DFT results

Formula & Symmetry & Functional & Remark & Result \\
\hline
NbCa3O6 & R-3 & DFT (r2SCAN) & - & volume of the unit cell (hexagonal axes, Z = 6) 859.8 Å³ \\
Pb4Se2STe & Pm & DFT (r2SCAN) & doubtful: it relaxed to a cell whose proportions differ from the given one's by over 8% & volume of the unit cell 291.9 Å³; number of formula units Z 1; volume per atom 36.49 Å³ \\
Mg2KAsS & I-4m2 & DFT-PBE & - & volume of the unit cell 299.5 Å³; number of formula units Z 2; volume per atom 29.95 Å³ \\
Tm5AsS4 & Immm & DFT (r2SCAN) & - & volume of the unit cell (20 atoms) 410.0 Å³ \\
La10OSe14 & I41/acd & vdW-DF3-opt2 & - & volume of the unit cell 5276 Å³; number of atoms in the cell 200 \\
SnGeAs2 & I-42d & DFT-PBEsol & - & volume of the unit cell 382.7 Å³; number of atoms in the cell 16 \\
zinc-blende GaAs & - & DFT-PBE & - & volume of the unit cell 191.4 Å³; number of formula units Z 4 \\
ScLa3Ge4Si4 & C222 & DFT-PBE & - & volume of the unit cell (24 atoms) 527.4 Å³; volume per atom 21.98 Å³ \\
AuRbSe & Cmcm & DFT (r2SCAN) & - & volume of the unit cell (Z = 4) 395.3 Å³; volume per atom 32.94 Å³ \\
Al2In4B2SbAs7 & Cm & MACE-MPA-0 (machine-learned potential) & - & volume of the unit cell 785.7 Å³; number of atoms in the cell 32 \\
CoNi2GeAl2 & P4mm & DFT-PBE & - & volume of the unit cell (Z = 1) 73.28 Å³; volume per atom 12.21 Å³ \\
Ag4In4TeO32Se7 & Cm & r2SCANh & - & volume of the unit cell 1414 Å³; number of formula units Z 2 \\